- PbBiFeTiO6 [R3], start: r²SCAN: G0W0@r2SCAN G₀W₀(r²SCAN) bandgap 3.14 eV, spin-conserving E_g^dir (G0W0/r²SCAN) 3.14 eV, splitting between majority- and minority-spin conduction band minima in r²SCAN-based G0W0 0.00 eV, quasiparticle spin splitting of the VB edge in r²SCAN-based G_0W_0 0.00 eV
- BaAg2MnV2O8 [P-3, #147], start: r²SCAN: G0W0@r2SCAN G₀W₀(r²SCAN) bandgap 3.01 eV, spin-conserving E_g^dir (G0W0/r²SCAN) 3.02 eV, splitting between majority- and minority-spin conduction band minima in r²SCAN-based G0W0 0.05 eV, quasiparticle spin splitting of the VB edge in r²SCAN-based G_0W_0 1.46 eV
- AlVBO4 [Pnma, #62], start: r²SCAN: G0W0@r2SCAN G₀W₀(r²SCAN) bandgap 4.68 eV, spin-conserving E_g^dir (G0W0/r²SCAN) 4.80 eV, splitting between majority- and minority-spin conduction band minima in r²SCAN-based G0W0 0.00 eV, quasiparticle spin splitting of the VB edge in r²SCAN-based G_0W_0 0.00 eV